{"formula": "ordered Ge0.75Si0.25", "sg": "R3m", "xc": "DFT (r2SCAN)", "volume [Å³/atom]": 22.1}